| Formula | Space group | System | Method | Remark | Result |
|---|---|---|---|---|---|
| ZrCoBi | F-43m | +1% uniaxial strain along [110] | r2SCAN | - | D_calc 10.04 g/cm^3; ⟨d_NN⟩ 2.669 Å; smallest first-neighbour distance of zirconium 2.666 Å; maximum first-shell Zr–neighbour separation r_max 2.697 Å; mean lateral strain ε_lat -0.286 % |
| MgNiGe3As4 | P-1 | - | r2SCAN+rVV10 | - | D_calc 5.31 g/cm^3; formation energy ΔE_cp relative to the most competing phases 63 meV per atom; E_coh 3.66 eV/atom; total density of states (TDOS) at E_F 0.06 per eV per atom |
| amorphous Ge40In14Se46 | - | - | r2SCAN+rVV10 | a learned potential made the glass | material density 5.19 g/cm^3 |
| MgZnGa2O5 | Pna2_1 | no spin | r2SCAN+U | - | D_calc 5.64 g/cm^3 |
| amorphous In0.51Sn0.33Hf0.16O1.745 | - | - | r2SCAN+rVV10 | a learned potential made the glass | material density 7.177 g/cm^3; Young modulus 117.611 GPa; average cation coordination number 5.829; average bond length 2.116 Å; energy of formation ΔE_f -2.105 eV/atom |
| Si2Se | Cmcm | - | r2SCAN | - | D_calc 3.17 g/cm^3; formation energy ΔE_cp relative to the most competing phases 58 meV per atom; E_coh 4.16 eV/atom |
| amorphous As35Sb30Se35 | - | - | r2SCAN+rVV10 | a learned potential made the glass | material density 5.245 g/cm^3; Young modulus 24.406 GPa; average coordination number 2.707; average bond length 2.607 Å; energy of formation ΔE_f -0.032 eV/atom |
| SrRu2Si2 | I4/mmm | - | r2SCAN | - | D_calc 6.26 g/cm^3; formation energy ΔE_cp relative to the most competing phases 23 meV per atom; E_coh 5.48 eV/atom; total density of states (TDOS) at E_F 0.36 per eV per atom |
| Na2Sr9Ni4O18 | P321 | - | r2SCAN | - | D_calc 5.23 g/cm^3; formation energy ΔE_cp relative to the most competing phases 11 meV per atom; E_coh 4.88 eV/atom |
| TcAu2Tl5 | P2_1/m | - | r2SCAN | - | D_calc 12.21 g/cm^3; formation energy ΔE_cp relative to the most competing phases 59 meV per atom; E_coh 2.92 eV/atom; total density of states (TDOS) at E_F 0.48 per eV per atom |
| NiInO3 | R3 | - | r2SCAN+U | - | D_calc 6.92 g/cm^3; formation energy ΔE_cp relative to the most competing phases 78 meV per atom |
| In16Ga15Si2P31 | Pm | no spin | r2SCANh | - | D_calc 4.44 g/cm^3 |
| LiH2SeI | P21 | - | optB86b-vdW | - | D_calc 3.09 g/cm^3; formation energy ΔE_cp relative to the most competing phases 44 meV per atom |
| amorphous Zr0.8Te0.2O2 | - | - | r2SCAN+rVV10 | a learned potential made the glass | material density 5.512 g/cm^3; Young modulus 105.110 GPa; average cation coordination number 6.123; average bond length 2.114 Å; energy of formation ΔE_f -3.136 eV/atom |
| Fe4Ni3 | P-1 | - | r2SCAN | - | D_calc 8.39 g/cm^3 |
| Ca2CuGa3Ge4 | P-4m2 | - | r2SCAN | - | D_calc 5.37 g/cm^3 |